{"compound": "wolframite InNbO4", "method": "B3LYP", "unit cell volume [Å³]": 148.3, "number of atoms in the cell": 12}